{"formula": "Y4SbS2", "sg": "Cmcm", "xc": "DFT (r2SCAN)", "absorption cross section per unit volume of a small sphere in water from 400 to 700 nm [μm²/μm³]": 24, "absorption cross section per unit volume of a small sphere in water from 700 to 1350 nm [μm²/μm³]": 8.5}
{"formula": "La2PdPt4Si3", "sg": "P-4m2", "xc": "DFT (r2SCAN)", "absorption cross section per unit volume of a small sphere in water from 400 to 700 nm [μm²/μm³]": 20, "absorption cross section per unit volume of a small sphere in water from 700 to 1350 nm [μm²/μm³]": 7.3}
{"formula": "La3Ag2Au9", "sg": "Immm", "xc": "DFT (r2SCAN)", "absorption cross section per unit volume of a small sphere in water from 400 to 700 nm [μm²/μm³]": 24, "absorption cross section per unit volume of a small sphere in water from 700 to 1350 nm [μm²/μm³]": 5.2}
{"formula": "Ta4SnC2As", "sg": "P-6m2", "xc": "DFT (r2SCAN)", "absorption cross section per unit volume of a small sphere in water from 400 to 700 nm [μm²/μm³]": 15, "absorption cross section per unit volume of a small sphere in water from 700 to 1350 nm [μm²/μm³]": 5.0}
{"formula": "RhBi4", "sg": "P4/nbm", "xc": "r²SCAN+rVV10", "absorption cross section per unit volume of a small sphere in water from 400 to 700 nm [μm²/μm³]": 11, "absorption cross section per unit volume of a small sphere in water from 700 to 1350 nm [μm²/μm³]": 4.0}
{"formula": "Y2Au3Sn", "sg": "Pmm2", "xc": "DFT (r2SCAN)", "absorption cross section per unit volume of a small sphere in water from 400 to 700 nm [μm²/μm³]": 20, "absorption cross section per unit volume of a small sphere in water from 700 to 1350 nm [μm²/μm³]": 7.0}
{"formula": "HfSb2", "sg": "Pnnm", "xc": "DFT (r2SCAN)", "absorption cross section per unit volume of a small sphere in water from 400 to 700 nm [μm²/μm³]": 10, "absorption cross section per unit volume of a small sphere in water from 700 to 1350 nm [μm²/μm³]": 3.8}
{"formula": "Ti6BAs2", "sg": "P-62m", "xc": "DFT (r2SCAN)", "absorption cross section per unit volume of a small sphere in water from 400 to 700 nm [μm²/μm³]": 14, "absorption cross section per unit volume of a small sphere in water from 700 to 1350 nm [μm²/μm³]": 4.0}
{"formula": "Zr3NbN", "sg": "Pm-3m", "xc": "DFT (r2SCAN)", "absorption cross section per unit volume of a small sphere in water from 400 to 700 nm [μm²/μm³]": 14, "absorption cross section per unit volume of a small sphere in water from 700 to 1350 nm [μm²/μm³]": 4.3}
{"formula": "BaZnAs", "sg": "C2/m", "xc": "r²SCAN+rVV10", "absorption cross section per unit volume of a small sphere in water from 400 to 700 nm [μm²/μm³]": 9.3, "absorption cross section per unit volume of a small sphere in water from 700 to 1350 nm [μm²/μm³]": 2.7}
{"formula": "AuSn4Te2Se", "sg": "P2/m", "xc": "r²SCAN+rVV10", "absorption cross section per unit volume of a small sphere in water from 400 to 700 nm [μm²/μm³]": 11, "absorption cross section per unit volume of a small sphere in water from 700 to 1350 nm [μm²/μm³]": 3.5}
{"formula": "Y3Ag4Ga4", "sg": "Immm", "xc": "DFT (r2SCAN)", "absorption cross section per unit volume of a small sphere in water from 400 to 700 nm [μm²/μm³]": 22, "absorption cross section per unit volume of a small sphere in water from 700 to 1350 nm [μm²/μm³]": 6.3}